Formula & Space group & Functional & ħω_p [eV] & r.m.s. Fermi speed [×10⁵ m/s] & ρλ [×10⁻¹⁶ Ω m²] & Lowest Drude plasma frequency [eV] & ħω_p (max) [eV] & Product of bulk resistivity and mean free path (ρ0λ) along the optimal axis [×10⁻¹⁶ Ω m²] \\
\hline
ZnCoTa4 & P4/mcc & r²SCAN & 3.19 & 2.81 & 15.0 & 3.10 & 3.36 & 13.2 \\